Ti4GaSnC2 (P-6m2) by r2SCAN meta-GGA => interband ε2 (0.5 eV) 32, interband ε2 (0.75 eV) 34, interband ε2 (1 eV) 31, interband ε2 (1.25 eV) 26, interband ε2 (1.5 eV) 23, interband ε2 (2 eV) 20
YZr2Co9 (R-3m) by r2SCAN meta-GGA => volume 13.8 Å³/atom
Mg4Mo2O9 (C2/c) by r2SCAN+U => elastic constant (C11) 294 GPa, elastic constant (C12) 117 GPa, elastic constant (C13) 93.0 GPa, elastic constant (C22) 268 GPa, elastic constant (C23) 86.3 GPa, elastic constant (C33) 255 GPa
CSe2 (Pa-3) by HSE06 hybrid DFT => calculated smallest direct gap 3.295 eV, hole mass (harmonic mean over directions) 1.128 m_e
YMgGaGe2 (P3m1) by r2SCAN meta-GGA => reflectance (450 nm) 54 %, reflectance (550 nm) 47 %, reflectance (633 nm) 49 %, reflectance (650 nm) 50 %
Al5PdRh4 (P4/mmm) by r2SCAN meta-GGA => interband ε2 (3 eV) 8.8, interband ε2 (5 eV) 5.3
Ag2HgSe4Si (Pmn21) by HSE06 hybrid DFT => formation energy -0.38 eV/atom
CuPd(110)/molybdenum trioxide (100) interface by r2SCAN+rVV10 with HSE06 band edges => electron barrier 0.40 eV
FeGa2F9 (P-3m1) by r2SCAN+U => shear modulus 58.7 GPa, Young's modulus 152 GPa, Poisson ratio 0.29, density 3.71 g/cm³, hydrostatic bulk modulus 123 GPa, universal anisotropy index 2.5
Be3Nb2Si (Fmmm) by LAK => formation energy -0.46 eV/atom
Al6As5P (R3) by PET-OMAD-S+D3(BJ) (machine-learned potential) => volume 21.8 Å³/atom
O24Rb4Te3V6 (R-3c) by r2SCAN meta-GGA => magnetic moment 0.00 μB/atom
CuHfS3Tl (Cmcm), at a temperature of 300 K by r2SCAN meta-GGA => lattice thermal conductivity within one 100 nm grain (a) 2.1 W/(m K), lattice thermal conductivity within one 100 nm grain (b) 0.30 W/(m K), lattice thermal conductivity within one 100 nm grain (c) 1.8 W/(m K)
Gd2GeO7Sn (Imma) by a learned potential, harmonic, on a structure that the potential relaxed and DFT didn't => lowest optical phonon at Γ (negative if imaginary) by a learned potential 29 cm⁻¹, highest phonon at Γ without the LO shift by a learned potential 756 cm⁻¹, lowest phonon among the waves that double the cell (negative if imaginary) by a learned potential 36 cm⁻¹, most imaginary phonon (negative, or 0 if there is none) by a learned potential 0 cm⁻¹, top of the phonon spectrum by a learned potential 776 cm⁻¹, mean phonon frequency by a learned potential 362 cm⁻¹
Au3Pd4Sc2 (C2/m) by r2SCAN meta-GGA => states at the Fermi level per eV per atom of its element (Sc 3d) 0.68, states at the Fermi level per eV per atom of its element (Pd 4d) 0.21, states at the Fermi level per eV per atom of its element (Au 5d) 0.081
Al2LuNi (Cmcm) by r2SCAN meta-GGA => root-mean-square Fermi velocity 5.47 10⁵ m/s, plasma frequency along a 5.09 eV, plasma frequency along b 3.95 eV, plasma frequency along c 3.33 eV